Crystal  Space group  Method  d<sub>min</sub>(C–first shell) [Å]  Maximum distance from C to its first-shell neighbors [Å]
Al<sub>3</sub>C<sub>2</sub>NTi<sub>6</sub>  Cm, #8  r2SCAN  2.091  2.103